tetragonal Be$_{2}$Am$_{2}$GeO$_{7}$ (space group No. 113) was studied in r²SCAN, where its unit cell volume (24 atoms) equals 280.1 Å³ and its volume per atom equals 11.67 Å³.
Within N12, rhombohedral ordered BeMgSe$_{1.5}$Te$_{0.5}$ (space group No. 160) is found to have a unit cell volume (hexagonal axes, 24 atoms) of 541.3 Å³.
Within PBE+U, orthorhombic V$_{2}$Sb$_{2}$Ga$_{2}$O$_{9}$ (space group No. 55) is found to have a unit cell volume (Z = 2) of 414.6 Å³.
trigonal MoVC$_{2}$ (space group No. 164) was studied in rSCAN, where its unit cell volume (Z = 1) equals 39.54 Å³ and its volume per atom equals 9.885 Å³.
Within r²SCAN+U, NaV2O5 (space group Pmmn) is found to have a unit cell volume (16 atoms) of 194.6 Å³.
orthorhombic Ac$_{2}$MgS$_{4}$ (space group No. 62) was studied in HSE06, where its unit cell volume (Z = 4) equals 858.5 Å³ and its volume per atom equals 30.66 Å³.
tetragonal Cu$_{2}$ZnI$_{4}$ (space group No. 121) was studied in BLYP, where its unit cell volume equals 498.4 Å³, its number of atoms in the cell equals 14 and its volume per atom equals 35.60 Å³.
Within LDA, CuSn2 (space group Fm-3m) is found to have a unit cell volume of 253.0 Å³ and a number of formula units Z of 4.